1. Sc11Ir4 (Fm-3m): DFT (r2SCAN) wavelength (dip in reflectance) 740 nm, reflectance (dip in reflectance) 42 %
2. tetragonal ScRu$_5$Al$_4$ (P4/mmm, tetragonal): DFT (r2SCAN) wavelength (dip in reflectance) 570 nm, reflectance (dip in reflectance) 29 %